Computed values

| compound | space group | theory | result | expt. |
|---|---|---|---|---|
| GeSi alloy (Si fraction: 50%, dopant: Ga, doping level: 10^18.7/cm³, growth temperature: 450 °C) | - | VASP (PBEsol with hybrid band edges) | log10 of the holes per cm³ 18.70; acceptor level 0.0256 eV; supersaturation -0.142 eV | - |
| orthorhombic CaTiO3 | Pnma | PBE | formation energy -3.1 eV/atom | formation enthalpy = -1660.6 kJ/mol (298 K) |